Y3ZnAg2 in P-3m1 by DFT-LDA (remark: doubtful: it includes the strain energy of another functional's geometry) → enthalpy of mixing ΔH_mix from the Pm-3m end members YAg and YZn 1.463 meV/atom